First-principles data

When YAu₂Zn₂Ga (#164) is calculated with r2SCAN meta-GGA, the colour parameter L* is 88, the redness (a*) is -4, the b* coordinate in CIELAB colour space is 5 and the C* is 6.
We ran r2SCAN meta-GGA on Ti₃CuAl₂C (#227) and found that its colour parameter L* is 77, its redness (a*) is 0.00, its b* coordinate in CIELAB colour space is 6 and its C* is 6.
When Ca₄PtAu (#123) is calculated with r2SCAN meta-GGA, the colour parameter L* is 90, the redness (a*) is -10, the b* coordinate in CIELAB colour space is 7 and the C* is 12.
We ran r2SCAN+rVV10 on Dy₄BIBr₄ (#12) and found that its colour parameter L* is 56, its redness (a*) is -3, its b* coordinate in CIELAB colour space is 6 and its C* is 7.
We ran r2SCAN meta-GGA on Pt₂CuB₂ (#139) and found that its colour parameter L* is 78, its redness (a*) is -3, its b* coordinate in CIELAB colour space is 0.00 and its C* is 3.
When L12 LaSn₃ (#221) is calculated with r2SCAN meta-GGA, the colour parameter L* is 87, the redness (a*) is -1, the b* coordinate in CIELAB colour space is 3 and the C* is 3.
We ran r2SCAN meta-GGA on Y₅ZrN₆ (#12) and found that its colour parameter L* is 50, its redness (a*) is -8, its b* coordinate in CIELAB colour space is -13 and its C* is 16.
When TaW₃ (#71) is calculated with r2SCAN meta-GGA, the colour parameter L* is 79, the redness (a*) is 2, the b* coordinate in CIELAB colour space is 3 and the C* is 3.
We ran r2SCAN meta-GGA on Y₄Ga₂O (#139) and found that its colour parameter L* is 74, its redness (a*) is 2, its b* coordinate in CIELAB colour space is 5 and its C* is 5.
We ran r2SCAN meta-GGA on LaYPtZn (Amm2) and found that its colour parameter L* is 77, its redness (a*) is 9, its b* coordinate in CIELAB colour space is 12 and its C* is 15.
When Ba₂MgAl₃Sn₄ (#115) is calculated with r2SCAN meta-GGA, the colour parameter L* is 79, the redness (a*) is -2, the b* coordinate in CIELAB colour space is -3 and the C* is 3.
We ran r2SCAN meta-GGA on VAgAu2 (P4/mmm) and found that its colour parameter L* is 84, its redness (a*) is -2, its b* coordinate in CIELAB colour space is 4 and its C* is 4.